First-principles data

Co1 S1 Se1 (space group P2<sub>1</sub>3, No. 198) by DFT-PBE => modulus of elasticity in shear 70 GPa, modulus of elasticity in tension 174 GPa